According to r2SCAN meta-GGA, YMgCo [P-62m] has a formation energy of 0.01 eV per atom. According to BEEF-vdW, Ti₂Pt [I4/mmm] has a bulk modulus of 157 GPa.